Simulation summary

* LuRu3Si2 [P6/mmm, no. 191]: PET-MAD-S 1.6 (machine-learned potential) volume of the conventional unit cell 93.09 Å³, number of atoms in the cell 6
* MgNi2Al [P4/mmm, no. 123]: DFT (LDA) conventional cell volume 49.20 Å³, number of atoms in the cell 4
* Li3TaO4 [C2/m, no. 12]: DFT (r2SCAN) volume of the conventional unit cell 149.1 Å³, number of atoms in the cell 16
* ZrTe2S6 [C2/m]: r2SCAN+D3(BJ) cell volume V 438.7 Å³, number of atoms in the cell 18
* BaCa2P2 [P-3m1, no. 164]: r2SCAN+rVV10 volume of the unit cell (Z = 1) 152.7 Å³
* ZrMoN2 [P-3m1, no. 164]: DFT-PBE volume of the conventional unit cell 44.60 Å³, number of formula units Z 1
* MnFeCl6 [C2/m]: r2SCAN+U+rVV10 unit cell volume 357.4 Å³, number of formula units Z 2, volume per atom 22.34 Å³
* Al5NAs2Bi2 [R3m, no. 160]: PET-OMat-S (machine-learned potential) volume of the unit cell (hexagonal axes, Z = 3) 724.6 Å³
* LaPt4CuGa2 [R-3m, no. 166]: DFT-PBEsol volume of the conventional unit cell (hexagonal axes, 24 atoms) 409.5 Å³, volume per atom 17.06 Å³
* ordered Hg0.25Cd0.75 [R-3m, no. 166]: DFT (r2SCAN) conventional cell volume (hexagonal axes, 12 atoms) 272.8 Å³
* CuCdInO3 [P3m1]: MACE-MPA-0 (machine-learned potential) unit cell volume 77.31 Å³, number of atoms in the cell 6
* Ca3Mg2 [P4/mbm]: DFT (r2SCAN) unit cell volume (Z = 2) 349.8 Å³